Computed values

MoCuO₄ in No. 14
functional: r²SCAN+U
minimum molybdenum–oxygen bond distance d_min: 1.71 angstrom
minimum copper–oxygen bond distance d_min: 1.90 angstrom

Ni3Pt2 in R-3m
functional: r2SCAN
shortest Ni–Ni bond length: 2.43 angstrom
minimum nickel–platinum bond distance d_min: 2.63 angstrom

La2FeRhSi4 in Amm2
functional: r2SCAN
minimum iron–silicon bond distance d_min: 2.36 angstrom
minimum rhodium–silicon bond distance d_min: 2.36 angstrom
shortest Si–Si bond length: 2.42 angstrom
minimum lanthanum–silicon bond distance d_min: 3.18 angstrom

V5GaGe2 in I4/mcm
functional: r2SCAN
shortest Ga–Ga bond length: 2.41 angstrom
shortest V–V bond length: 2.41 angstrom
minimum vanadium–germanium bond distance d_min: 2.54 angstrom

Ba2Nb5O9 in P4/mmm
functional: r2SCAN
minimum niobium–oxygen bond distance d_min: 1.97 angstrom
minimum barium–oxygen bond distance d_min: 2.86 angstrom

Cu₄SrF₁₂ in No. 204
functional: r2SCAN
minimum copper–fluorine bond distance d_min: 1.93 angstrom
minimum strontium–fluorine bond distance d_min: 2.61 angstrom

Fe₄MnSr₅O₁₀ in No. 69
functional: r²SCAN+U
minimum manganese–oxygen bond distance d_min: 1.91 angstrom
minimum iron–oxygen bond distance d_min: 1.97 angstrom
minimum strontium–oxygen bond distance d_min: 2.64 angstrom

ScTaRu2 in P4/mmm
functional: r2SCAN
minimum tantalum–ruthenium bond distance d_min: 2.71 angstrom
minimum scandium–ruthenium bond distance d_min: 2.80 angstrom

La2Rh2Cd in P4/mbm
functional: r2SCAN
minimum lanthanum–rhodium bond distance d_min: 2.88 angstrom
minimum rhodium–cadmium bond distance d_min: 2.99 angstrom

Pt₉Mn₂Hf in No. 123
functional: r2SCAN
minimum manganese–platinum bond distance d_min: 2.75 angstrom
shortest Pt–Pt bond length: 2.77 angstrom
minimum hafnium–platinum bond distance d_min: 2.79 angstrom

Rb2TiW3O12 in C2
functional: r2SCAN
minimum tungsten–oxygen bond distance d_min: 1.79 angstrom
minimum titanium–oxygen bond distance d_min: 1.91 angstrom
minimum rubidium–oxygen bond distance d_min: 2.91 angstrom

Au₃Ag in No. 194
functional: r2SCAN
shortest Au–Au bond length: 2.88 angstrom
minimum silver–gold bond distance d_min: 2.89 angstrom